Computed values

AlIrSe3 (space group Pnma)
functional: TASK
calculated difference between the minimum direct gap and the fundamental gap with the TASK functional: 0.04 eV